DFT results

According to HISS, Pb3GeSe4 (#123) has a unit-cell volume (Z = 1) of 220.5 Å³. At the DFT-PBE level, Ru2C3 (#194) shows a unit-cell volume (10 atoms) of 93.19 Å³. According to DFT-r2SCAN, Y2MgZrO6 (#146) has a unit-cell volume (hexagonal axes, Z = 3) of 390.9 Å³. At the DFT-r2SCAN level, Yb4H4BrCl3 (#107) shows a unit-cell volume (Z = 2) of 413.4 Å³.